{"compound": "beta-copper pyrophosphate", "space_group": "C2/m", "method": "DFT (r2SCAN)", "unit-cell volume [Å³]": 242.4, "number of atoms in the cell": 22}